Calculated properties

Q: What does r²SCAN give for CsAlSeS (space group Ama2) (+1% uniaxial strain along [001])?
A: The distance from Cs to its farthest first-shell neighbor is 4.363 Å and the mean lateral strain ε_lat is -0.257 %.